First-principles data

Q: What does HSE06 + SOC give for hole-type charge carriers in ZrPO4F in C2/c (remark: The holes are so heavy that they may hop rather than move in bands, which the calculation assumes)?
A: The Seebeck coefficient at 300 K (doping 1e+18 per cm³) is 782 μV/K, the Seebeck coefficient at 300 K (doping 1e+19 per cm³) is 584 μV/K, the Seebeck coefficient at 300 K (doping 1e+20 per cm³) is 385 μV/K and the Seebeck coefficient at 300 K (doping 1e+21 per cm³) is 186 μV/K.

Q: What does r2SCAN + SOC give for hole-type charge carriers in Bi2ErO4Cl in P4/mmm?
A: The Seebeck coefficient at 300 K (doping 1e+18 per cm³) is 578 μV/K, the Seebeck coefficient at 300 K (doping 1e+19 per cm³) is 381 μV/K, the Seebeck coefficient at 300 K (doping 1e+20 per cm³) is 194 μV/K and the Seebeck coefficient at 300 K (doping 1e+21 per cm³) is 79 μV/K.

Task: estimate the r2SCAN + SOC result for n-type carriers in tungsten(IV) telluride in R3m (remark: The undoped crystal's own electrons and holes change the coefficient by 10 μV/K or more up to 10¹⁹ per cm³ at 900 K, and the second set's often at heavier doping and lower temperature too. Those values hang on the gap, and on giving electrons and holes the same relaxation time. r2SCAN usually makes a gap too narrow. HSE06 gives these bands a gap of 0.96 eV).
Answer: Seebeck coefficient at 300 K (doping 1e+18 per cm³) -545 μV/K, Seebeck coefficient at 300 K (doping 1e+19 per cm³) -351 μV/K, Seebeck coefficient at 300 K (doping 1e+20 per cm³) -181 μV/K and Seebeck coefficient at 300 K (doping 1e+21 per cm³) -59 μV/K

Task: estimate the r2SCAN + SOC result for n-type carriers in K2P3 (potassium phosphide) in Fmmm (remark: The undoped crystal's own electrons and holes change the coefficient by 10 μV/K or more up to 10¹⁸ per cm³ at 900 K, and the second set's often at heavier doping and lower temperature too. Those values hang on the gap, and on giving electrons and holes the same relaxation time. r2SCAN usually makes a gap too narrow. HSE06 gives these bands a gap of 1.28 eV).
Answer: Seebeck coefficient at 300 K (doping 1e+18 per cm³) -460 μV/K, Seebeck coefficient at 300 K (doping 1e+19 per cm³) -267 μV/K, Seebeck coefficient at 300 K (doping 1e+20 per cm³) -106 μV/K and Seebeck coefficient at 300 K (doping 1e+21 per cm³) -52 μV/K

Task: estimate the HSE06 + SOC result for hole-type charge carriers in BaSrAuP (barium strontium gold phosphide) in F-43m.
Answer: Seebeck coefficient at 300 K (doping 1e+18 per cm³) 527 μV/K, Seebeck coefficient at 300 K (doping 1e+19 per cm³) 331 μV/K, Seebeck coefficient at 300 K (doping 1e+20 per cm³) 152 μV/K and Seebeck coefficient at 300 K (doping 1e+21 per cm³) 69 μV/K

Task: estimate the HSE06 + SOC result for n-type carriers in hexagonal GST147 in P-3m1.
Answer: Seebeck coefficient at 300 K (doping 1e+18 per cm³) -221 μV/K, Seebeck coefficient at 300 K (doping 1e+19 per cm³) -106 μV/K and Seebeck coefficient at 300 K (doping 1e+20 per cm³) -53 μV/K

Q: What does HSE06 + SOC give for hole-type charge carriers in antiperovskite PbSr3O in Pm-3m?
A: The Seebeck coefficient at 300 K (doping 1e+18 per cm³) is 92 μV/K, the Seebeck coefficient at 300 K (doping 1e+19 per cm³) is 127 μV/K and the Seebeck coefficient at 300 K (doping 1e+20 per cm³) is 36 μV/K.